First-principles data

We ran r2SCAN+rVV10 shifted to the HSE06 gap on Na₃La₂PuS₆ in C2/m, no. 12 and found that its calculated absorption threshold measured from the band-gap energy is 0.38 eV, its direct absorption edge (α = 10 μm⁻¹) is 4.21 eV, its α_dir(589 nm) is 0.00 per μm and its maximum theoretical PV efficiency for a 0.5-micrometer-thick absorber (direct absorption only) is 4.3 %.

When La₄Au in I4/m, no. 87 is calculated with DFT-r2SCAN, the absorptive part of the interband relative permittivity at 3 eV is 7.9 and the absorptive part of the interband relative permittivity at 5 eV is 4.5.

We ran DFT-r2SCAN on LiSbO₃ in R3̄, no. 148 and found that its magnetic moment per atom is 0.0 Bohr magnetons per atom.

When fcc La in Fm-3m is calculated with DFT-r2SCAN, the L* is 88, the CIE a* is -1, the CIE b* is -1 and the C* value in CIELAB color space is 2.